First-principles data

At the r2SCAN meta-GGA level, ScZr₂Zn₃ [P4/mmm] shows a unit cell volume (Z = 1) of 110.1 Å³ and a volume per atom of 18.36 Å³.
At the DFT (PBEsol) level, LaAuS₂ [R-3m] shows a unit cell volume (hexagonal axes, 12 atoms) of 365.5 Å³ and a volume per atom of 30.46 Å³.
According to r2SCAN meta-GGA, Y₂BiTe [R-3m] has a unit cell volume (hexagonal axes, Z = 3) of 365.9 Å³.
At the PBEsol+SOC level, MgHgBi [F-43m] shows a unit cell volume of 334.4 Å³ and a number of formula units Z of 4.
According to r2SCAN meta-GGA, ordered HgSe₀.₂S₀.₈ [R3m] has a unit cell volume (hexagonal axes, 30 atoms) of 801.6 Å³.
According to r2SCAN meta-GGA, PbLuCuS₃ [Cmcm] has a unit cell volume of 503.5 Å³ and a number of formula units Z of 4.
According to r2SCAN+rVV10, ZnSe (zinc selenide) [Amm2] has a unit cell volume (92 atoms) of 2152 Å³ and a volume per atom of 23.39 Å³.
According to r2SCAN+rVV10, YNi₄PSe₄ [C2/m] has a unit cell volume of 1455 Å³, a number of formula units Z of 8 and a volume per atom of 18.19 Å³.
According to rVV10, ordered Ge₀.₅SiSn₀.₅C [P3m1] has a unit cell volume (6 atoms) of 96.15 Å³.
At the rev-vdW-DF2 level, ScB5N6 [Cm] shows a unit cell volume of 199.2 Å³ and a number of atoms in the cell of 24.
According to r2SCAN meta-GGA, Ga3AlN3As [Pm] has a unit cell volume (8 atoms) of 108.5 Å³.
At the rev-vdW-DF2 level, IrS₂ (iridium disulfide) [R-3m] shows a unit cell volume (hexagonal axes, 9 atoms) of 168.8 Å³.
According to WC, SiS₂ (silicon disulfide) [Pa-3] has a unit cell volume (Z = 4) of 185.7 Å³.
At the r2SCAN+rVV10 level, NaSH (sodium hydrogen sulfide) [P2₁/m] shows a unit cell volume (6 atoms) of 98.64 Å³.
According to r2SCAN meta-GGA, RhPtAgAl₃ [P4mm] has a unit cell volume (Z = 1) of 87.45 Å³ and a volume per atom of 14.58 Å³.
At the PET-OMAD-S (machine-learned potential) level, CdAs [Pbca] shows a unit cell volume of 372.9 Å³ and a number of atoms in the cell of 16.